Calculated properties

Q: What does r2SCAN+rVV10 shifted to the HSE06 gap give for C7H4O2ClF (P-1, no. 2)?
A: The direct-transition absorption onset at α = 1 × 10⁴ cm⁻¹ is 4.47 eV, the theoretical offset of the absorption onset above the band gap is 0.17 eV, the direct-transition absorption onset at α = 10 × 10⁴ cm⁻¹ is 4.49 eV, the 589 nm absorption coefficient due to k-conserving transitions is 0.00 per μm and the ideal solar cell efficiency for a 0.5 μm thick absorber with direct absorption only is 0.0 %.

Task: estimate the r2SCAN+rVV10 shifted to the HSE06 gap result for SrMgI4 (P2/m).
Answer: direct-transition absorption onset at α = 1 × 10⁴ cm⁻¹ 4.22 eV, theoretical offset of the absorption onset above the band gap 0.25 eV, direct-transition absorption onset at α = 10 × 10⁴ cm⁻¹ 5.02 eV, 589 nm absorption coefficient due to k-conserving transitions 0.00 per μm and ideal solar cell efficiency for a 0.5 μm thick absorber with direct absorption only 0.0 %